VW2S4 in C2/m, #12 / r2SCAN meta-GGA / average bond length from W to its 6 closest atoms: 2.480 Å